DFT results

With r2SCAN+rVV10, we obtain for C10H10O12Zn2 [P21/c] an E_above_hull of 109 meV per atom, a cohesive energy (E_coh) of 4.96 eV per atom and a ρ_calc of 2.24 g/cm³. Calculations on C17H40N8O10 [C2] with r2SCAN+rVV10 yield an E_above_hull of 82 meV per atom, a cohesive energy (E_coh) of 4.37 eV per atom and a ρ_calc of 1.42 g/cm³. Calculations on C5H12BrNO [P2_1/m] with r2SCAN+rVV10 yield an E_above_hull of 155 meV per atom, a cohesive energy (E_coh) of 4.07 eV per atom and a ρ_calc of 1.59 g/cm³. Calculations on Sr2Ti6O11N2 [Cm] with r²SCAN yield an E_above_hull of 38 meV per atom, a cohesive energy (E_coh) of 6.53 eV per atom and a ρ_calc of 4.25 g/cm³. With r2SCAN+U, we obtain for NaNiHP2O7 [P-1] an E_above_hull of 0.0 meV per atom and a ρ_calc of 3.36 g/cm³. Calculations on KCoVCl6 [C2] with r2SCAN+U+rVV10 yield an E_above_hull of 15 meV per atom and a ρ_calc of 2.60 g/cm³. With r2SCAN+U, we obtain for Ba3Mn2RuO9 [R3m] an E_above_hull of 12 meV per atom and a ρ_calc of 6.34 g/cm³. Calculations on Na4P4O8N4H4·2H2O [C2/c] with r²SCAN yield an E_above_hull of 37 meV per atom, a cohesive energy (E_coh) of 4.34 eV per atom and a ρ_calc of 2.29 g/cm³. Calculations on (NH4)4HgBr6 [P4/mnc] with r2SCAN+rVV10 yield an E_above_hull of 3 meV per atom, a cohesive energy (E_coh) of 3.04 eV per atom, a ρ_calc of 3.50 g/cm³ and a DFT+SOC formation energy of -0.589 eV per atom. With r²SCAN, we obtain for Ba2AgBiO6 [C2/m] an E_above_hull of 34 meV per atom, a cohesive energy (E_coh) of 4.29 eV per atom, a ρ_calc of 7.27 g/cm³ and a DFT+SOC formation energy of -1.618 eV per atom. With r²SCAN, we obtain for Gd3Al4AmO12 [Pm] an E_above_hull of 5 meV per atom, a cohesive energy (E_coh) of 6.65 eV per atom, a ρ_calc of 8.08 g/cm³ and a DFT+SOC formation energy of -3.514 eV per atom. Calculations on Cs3CuTeS9 [Cmce] with r2SCAN+rVV10 yield an E_above_hull of 0.0 meV per atom, a cohesive energy (E_coh) of 3.26 eV per atom, a ρ_calc of 3.57 g/cm³ and a DFT+SOC formation energy of -0.640 eV per atom. With r2SCAN+U, we obtain for PbLaCoSbO6 [Pc] an E_above_hull of 13 meV per atom, a ρ_calc of 7.96 g/cm³ and a DFT+SOC formation energy of -2.075 eV per atom. With r²SCAN, we obtain for BaCu2SiSe4 [P3_221] an E_above_hull of 11 meV per atom, a cohesive energy (E_coh) of 3.99 eV per atom and a ρ_calc of 5.21 g/cm³. Experiment gives BaCu2SiSe4 (trigonal) a density of 5.281 g/cm³ (single crystal, calculated from X-ray cell). With r²SCAN, we obtain for Rb2(AsF6)Br [C2/m] an E_above_hull of 24 meV per atom, a cohesive energy (E_coh) of 3.59 eV per atom and a ρ_calc of 3.51 g/cm³. With r2SCAN+U, we obtain for KCeMo2O8 [P-3m1] an E_above_hull of 50 meV per atom and a ρ_calc of 3.47 g/cm³.